Compound, Space group, Method, Remark, Result
orthorhombic SrMgGe, "Pnma, orthorhombic", r2SCAN meta-GGA, -, unit cell volume 309.2 Å³; number of atoms in the cell 12; volume per atom 25.77 Å³
orthorhombic ScGaN2, "Pna2_1, orthorhombic", PET-OMAD-S (machine-learned potential), -, unit cell volume 202.2 Å³; number of formula units Z 4; volume per atom 12.64 Å³
cubic CoSb3, "Im-3, cubic", PBE+U, -, unit cell volume (Z = 8) 756.5 Å³
Ge, P43212, DFT (PBEsol), -, unit cell volume (12 atoms) 245.3 Å³
tetragonal In2S2Te, "I4_1md, tetragonal", r2SCAN meta-GGA, -, unit cell volume (20 atoms) 644.4 Å³
Sr2Ca2Ru4Si3Ge, I4mm, vdW-DF3-opt2, -, unit cell volume 506.2 Å³; number of formula units Z 2
Mo3Co2NiSi3, P3m1, HSE06 hybrid DFT, -, unit cell volume (Z = 1) 125.1 Å³
cubic Cu5NiAl2, "Pn-3m, cubic", DFT (PBE), -, unit cell volume 197.1 Å³; number of atoms in the cell 16
hexagonal TaInS2, "P-6m2, hexagonal", DFT (PBEsol), -, unit cell volume 80.92 Å³; number of formula units Z 1; volume per atom 20.23 Å³
monoclinic KSbI4, "C2/m, monoclinic", rev-vdW-DF2, -, unit cell volume 511.3 Å³; number of formula units Z 2
cubic Co7NiSi16, "Fm-3m, cubic", r2SCAN meta-GGA, -, unit cell volume (Z = 4) 1204 Å³
cubic Co3Si, "Pm-3m, cubic", DFT (PBEsol), -, unit cell volume (Z = 1) 40.94 Å³; volume per atom 10.24 Å³
rhombohedral Hg4Se3Te, "R-3m, rhombohedral", DFT (PBEsol), -, unit cell volume (hexagonal axes) 571.9 Å³; number of formula units Z 3
orthorhombic Hf2SnSiO8, "Cmm2, orthorhombic", PET-OMat-S (machine-learned potential), -, unit cell volume 273.9 Å³; number of atoms in the cell 24
rhombohedral AgRhO3, "R-3, rhombohedral", r2SCAN meta-GGA, -, "unit cell volume (hexagonal axes, 30 atoms) 366.6 Å³"
Nb2CAl MAX phase, "P6_3/mmc, hexagonal", AM05, -, unit cell volume 115.1 Å³; number of atoms in the cell 8
TiNb3Mn4, P4/mmm, r2SCAN meta-GGA, -, unit cell volume (Z = 1) 111.3 Å³
orthorhombic TiNbO4, "Cmmm, orthorhombic", CHGNet 0.3.0 (machine-learned potential), -, unit cell volume (Z = 2) 138.1 Å³; volume per atom 11.50 Å³
tetragonal Ga2AlSbAs2, "I-4m2, tetragonal", DFT (PBEsol), -, unit cell volume (Z = 2) 295.9 Å³
BaZn, Pnma, SevenNet-l3i5 (machine-learned potential), doubtful: it relaxed to a cell whose proportions differ from the given one's by over 8%, unit cell volume (8 atoms) 289.0 Å³; volume per atom 36.13 Å³
rock-salt KBr, Fm-3m, LAK, -, unit cell volume (8 atoms) 281.7 Å³
Hf6Ga2N, Fm-3m, rMS-RPBEl, -, unit cell volume (36 atoms) 656.6 Å³
Li3MgW2Pd18, I4mm, SevenNet-0 (machine-learned potential), -, unit cell volume 727.8 Å³; number of formula units Z 2; volume per atom 15.16 Å³
Ru3Ni3GeSi5, P4mm, r2SCAN meta-GGA, -, unit cell volume (Z = 1) 149.8 Å³
cubic CSn7, "P-43m, cubic", r2SCAN meta-GGA, -, unit cell volume (8 atoms) 237.8 Å³
orthorhombic Sn3GeO8, "Immm, orthorhombic", rigid-ion Morse (force field), -, unit cell volume 271.4 Å³; number of formula units Z 2
Ru, -, GFN1-xTB (tight binding), -, unit cell volume 28.12 Å³; number of atoms in the cell 2; volume per atom 14.06 Å³
CaB6, Pm-3m, BLYP, -, unit cell volume 72.24 Å³; number of atoms in the cell 7
tetragonal Hf2Ir2Co2InGa, "I-4, tetragonal", PET-OMat-S (machine-learned potential), -, unit cell volume 511.6 Å³; number of atoms in the cell 32; volume per atom 15.99 Å³
orthorhombic MgNiTiO4, "Imma, orthorhombic", r²SCAN+U, -, unit cell volume 297.6 Å³; number of atoms in the cell 28
quartz-type BeF2, "P3_121, trigonal", DFT (PBEsol), doubtful, unit cell volume (9 atoms) 103.4 Å³
ScMoAl2, Immm, r2SCAN meta-GGA, -, unit cell volume (8 atoms) 133.1 Å³